DFT-r2SCAN predicts that La6Ni2Rh (P21/c) has an energy above hull of 51 meV/atom, a cohesive energy of 4.56 eV/atom, a states at Fermi level of 0.90 per eV per atom, an unenhanced Sommerfeld coefficient of 18.99 mJ/(mol K²) and a density of 6.53 g/cm³.

DFT-r2SCAN gives Y12Ni6Pd (Im-3, #204) an energy above hull of 39 meV/atom, a cohesive energy of 4.59 eV/atom, a states at Fermi level of 0.99 per eV per atom, an unenhanced Sommerfeld coefficient of 44.3 mJ/(mol K²) and a density of 5.65 g/cm³.

DFT-r2SCAN predicts that Pd6CuSb2 (C2/m, #12) has an energy above hull of 37 meV/atom, a cohesive energy of 4.08 eV/atom, a states at Fermi level of 0.38 per eV per atom, an unenhanced Sommerfeld coefficient of 8.10 mJ/(mol K²), a density of 11 g/cm³ and a formation energy with spin-orbit coupling of -0.345 eV/atom.

r2SCAN+rVV10 gives La8Bi5Te (I-4, #82) an energy above hull of 44 meV/atom, a cohesive energy of 4.70 eV/atom, a states at Fermi level of 0.97 per eV per atom, an unenhanced Sommerfeld coefficient of 31.9 mJ/(mol K²), a density of 8.05 g/cm³ and a formation energy with spin-orbit coupling of -1.175 eV/atom.

DFT-r2SCAN predicts that Ti2W3 (R-3m, #166) has an energy above hull of 23 meV/atom, a cohesive energy of 6.70 eV/atom, a states at Fermi level of 1.03 per eV per atom, an unenhanced Sommerfeld coefficient of 12.15 mJ/(mol K²), a density of 13.48 g/cm³ and a formation energy with spin-orbit coupling of -0.026 eV/atom.

DFT-r2SCAN predicts that La3PdAg (C2/m, #12) has an energy above hull of 55 meV/atom, a cohesive energy of 4.16 eV/atom, a states at Fermi level of 0.96 per eV per atom, an unenhanced Sommerfeld coefficient of 11.25 mJ/(mol K²) and a density of 6.93 g/cm³.

DFT-r2SCAN gives TiNb2Sn (P4/mmm, #123) an energy above hull of 48 meV/atom, a cohesive energy of 5.45 eV/atom, a states at Fermi level of 0.68 per eV per atom, an unenhanced Sommerfeld coefficient of 6.40 mJ/(mol K²), a density of 7.99 g/cm³ and a formation energy with spin-orbit coupling of -0.245 eV/atom.

DFT-r2SCAN gives Sr2RhAl2 (R-3m) an energy above hull of 75 meV/atom, a cohesive energy of 3.74 eV/atom, a states at Fermi level of 0.39 per eV per atom, an unenhanced Sommerfeld coefficient of 4.60 mJ/(mol K²) and a density of 3.63 g/cm³.

DFT-r2SCAN predicts that Ca5Ga2Ge (I4/mcm, #140) has an energy above hull of 44 meV/atom, a cohesive energy of 3.01 eV/atom, a states at Fermi level of 0.64 per eV per atom, an unenhanced Sommerfeld coefficient of 12.00 mJ/(mol K²) and a density of 3.03 g/cm³.

DFT-r2SCAN gives Pd14SnTe (P4/mmm, #123) an energy above hull of 30 meV/atom, a cohesive energy of 4.12 eV/atom, a states at Fermi level of 0.76 per eV per atom, an unenhanced Sommerfeld coefficient of 28.8 mJ/(mol K²), a density of 11.57 g/cm³ and a formation energy with spin-orbit coupling of -0.181 eV/atom.

DFT-r2SCAN gives BaNiIn3 (I4mm, #107) an energy above hull of 90 meV/atom, a cohesive energy of 3.17 eV/atom, a states at Fermi level of 0.60 per eV per atom, an unenhanced Sommerfeld coefficient of 7.05 mJ/(mol K²) and a density of 6.95 g/cm³.

DFT-r2SCAN predicts that La2Pd6AlB (R-3m, #166) has an energy above hull of 86 meV/atom, a cohesive energy of 5.00 eV/atom, a states at Fermi level of 0.35 per eV per atom, an unenhanced Sommerfeld coefficient of 8.2 mJ/(mol K²) and a density of 8.57 g/cm³.

DFT-r2SCAN predicts that Zr2Ti3Nb2 (C2/m, #12) has an energy above hull of 110 meV/atom, a cohesive energy of 5.36 eV/atom, a states at Fermi level of 1.19 per eV per atom, an unenhanced Sommerfeld coefficient of 19.60 mJ/(mol K²) and a density of 6.33 g/cm³.

DFT-r2SCAN gives WCoNi2 (Cmcm) an energy above hull of 73 meV/atom, a cohesive energy of 5.47 eV/atom, a states at Fermi level of 0.46 per eV per atom, an unenhanced Sommerfeld coefficient of 4.32 mJ/(mol K²), a density of 12.94 g/cm³ and a formation energy with spin-orbit coupling of 0.033 eV/atom.

DFT-r2SCAN gives K2Ni2US4 (C2/m, #12) an energy above hull of 38 meV/atom, a cohesive energy of 4.40 eV/atom, a states at Fermi level of 0.43 per eV per atom, an unenhanced Sommerfeld coefficient of 9.09 mJ/(mol K²), a density of 4.87 g/cm³ and a formation energy with spin-orbit coupling of -1.266 eV/atom.

DFT-r2SCAN predicts that Ba2Sr6RhAu (Fm-3m, #225) has an energy above hull of 29 meV/atom, a cohesive energy of 2.63 eV/atom, a states at Fermi level of 0.57 per eV per atom, an unenhanced Sommerfeld coefficient of 13.4 mJ/(mol K²), a density of 3.92 g/cm³ and a formation energy with spin-orbit coupling of -0.254 eV/atom.